According to DFT-r2SCAN, Ho1 Pr1 S3 (Cmcm) (remark: 4f levels left out) has an energy above hull of 0.0 meV/atom and a density of 5.58 g/cm³.
According to r²SCAN+rVV10, Br9 Cs3 Cu2 Sn1 (P-3m1) has a field gradient Vzz (Cu) of 0.67 ×10²¹ V/m², a field gradient's asymmetry (Cu) of 0.00, a quadrupole coupling size (Cu) of 3.55 MHz, a highest NQR line (Cu) of 1.78 MHz, a field gradient Vzz (Sn) of 0.41 ×10²¹ V/m² and a field gradient's asymmetry (Sn) of 0.00.
According to r²SCAN+rVV10, Al1 Rb1 Te2 (C2/c) has a density of 4.13 g/cm³, an energy above competing phases of -90 meV/atom and a cohesive energy of 3.36 eV/atom.
According to DFT-r2SCAN, AgCrSe2 (P-3m1) has a site moments (Cr) of 2.99 μB and a site moments (Se) of -0.10 μB. Measurements on AgCrSe2 (R3m) find an ordered moment of 2.55 μB (for Cr, powder neutron diffraction).
According to Boltzmann equation in the hybrid HSE06, gallium(III) telluride (Ga<sub>2</sub>Te<sub>3</sub>) (Cc) has a share of the lattice thermal conductivity that is tunnelling between modes at 300 K by the Boltzmann equation in HSE06 of 1.97 %, a ratio of the best direction's lattice thermal conductivity to the worst's at 300 K by the Boltzmann equation in HSE06 of 1.45, a lattice thermal conductivity in its worst direction at 300 K by the Boltzmann equation in HSE06 of 2.45 W/(m K), a mean width of the phonons, as a share of their frequency, in HSE06 at 300 K of 1.2 % and a mean lattice thermal conductivity in HSE06 at 300 K of 2.97 W/(m K). In experiments on Ga2Te3 (sphalerite, F-43m), the thermal conductivity is 0.469 W/(m K) (300 K, lattice part).
At the r²SCAN+rVV10 level, P63/mmc Zn(10-10) on R-3c TeO3(01-12) (remark: this method failed a lab check: work of separation) shows a work of separation of 3.10 J/m².
According to r²SCAN with spin–orbit coupling, negative charge carriers (e⁻) in Al1 Ga1 Se3 (Cc) has a highest power factor over relaxation time (300 K) of 7.1 ×10¹⁰ W/(m K² s), a highest power factor over relaxation time (600 K) of 21 ×10¹⁰ W/(m K² s) and a highest power factor over relaxation time (900 K) of 37 ×10¹⁰ W/(m K² s).
According to DFT-r2SCAN, Cu2 Rh1 Sc1 (F-43m) has a density of 8.00 g/cm³, an energy above competing phases of 194 meV/atom, a cohesive energy of 4.66 eV/atom and a states at Fermi level of 0.48 per eV per atom.
According to PBEsol+DMFT, Al1 Co2 Ni1 (Fm-3m) (-0.8% uniaxial strain along [111]) has a largest lasting moment of a d shell in the paramagnet of 0.550 μB, a largest instantaneous moment of a d shell of 1.462 μB and a mass enhancement of the quasiparticles of 1.973.
At the DFT-r2SCAN level, Cu2 La2 Sc1 (P4/mbm) shows a wavelength (dip in reflectance) of 460 nm and a reflectance (dip in reflectance) of 45 %.
At the r²SCAN+rVV10 level, ZrW2O8 (C2/m) (at 300 K) shows a median speed (heat carriers along the worst direction) of 1.3 km/s and a median lifetime (heat carriers along the worst direction) of 9.5 ps.
At the DFT-r2SCAN level, the O 1s core level of anti-CdI2-type Ti2O (P-3m1) (reference: IrO2, in space group 136) shows a binding energy from the Fermi level of 531.99 eV, a binding energy shift of 1.99 eV, an initial state part of the shift of 1.42 eV and a screening part of the shift of 0.57 eV.
According to DFT-r2SCAN, Ga1 Mg6 Pt1 (I4/mmm) has an electrons per atom (filled shells, Pt 5d) of 9.4, a band centre from the Fermi level (filled shells, Pt 5d) of -3.37 eV, an electrons per atom (filled shells, Ga 4s) of 1.7, a band centre from the Fermi level (filled shells, Ga 4s) of -6.42 eV, an electrons per atom (filled shells, Ga 4p) of 3.5 and a band centre from the Fermi level (filled shells, Ga 4p) of -3.02 eV.
According to HISS, barium plutonate (BaPuO<sub>3</sub>) (Pm-3m) has a largest spin moment on one atom of 3.557 μB.
According to DFT-PBEsol, Ba1 In1 Pd1 (P-6m2) has an energy of formation of -0.52 eV/atom.
At the r²SCAN+SOC level, Al4 N1 Sb3 (I-42m) (+1.5% uniaxial strain along [110]) shows a volume of 23.0 Å³/atom.
According to DFT-r2SCAN, Cr1 N5 O1 P2 Si1(100) (Cm) has a surface energy of 0.72 J/m2.
According to DFT-r2SCAN, Ge1 Sc4 Te3 (C2/m) has a volume of 24.5 Å³/atom.
At the DD-RSH-CAM level, F<sub>O</sub> in R-niobium pentoxide (site 4i at 0.15 0 0.51) (remark: further charges may be stable) shows a transition level above valence band (+1/0) of 4.34 eV and a transition level below conduction band (+1/0) of 0.69 eV.
At the r²SCAN+rVV10 with HSE06 band edges level, Te vacancy in CsAgHfTe3 (P21/m) (site 2e at 0.53 0.25 0.87, in the growth that favours it most) (remark: further charges may be stable) shows a formation energy with Fermi level in mid gap of 2.00 eV.
According to HSE06 with spin–orbit coupling, In0.875Al0.125As/GaSb on GaSb(110) has an electron barrier from the first layer into the second of 0.825 eV, a hole barrier from the first layer into the second of -0.636 eV, a calculated first layer's gap of 0.404 eV and a calculated second layer's gap of 0.593 eV.
According to HSE06 with spin–orbit coupling, As3 Sb1 Sn2 Zn2 (C2) has a undoped conductivity over relaxation time (300 K) of 8.2e-05 ×10¹⁸ per Ω m s, a undoped conductivity over relaxation time (600 K) of 0.022 ×10¹⁸ per Ω m s and a undoped conductivity over relaxation time (900 K) of 0.18 ×10¹⁸ per Ω m s.
At the r²SCAN+rVV10 shifted to the HSE06 gap level, Ag4 Au1 Br5 (R3m) shows a refractive index at long wavelengths of 2.25, an electronic permittivity of 5.06, a refractive index at 589 nm of 2.05, a birefringence at long wavelengths of 0.356, a birefringence at 589 nm of 0.081 and an onset of direct absorption at 1 per μm of 1.17 eV.
At the DFT-PBEsol level, Bi1 Br1 Ca2 (R-3m) (+1% uniaxial strain along [0001]) shows a lowest optical phonon at the zone centre (negative if imaginary) of 42.55 cm⁻¹.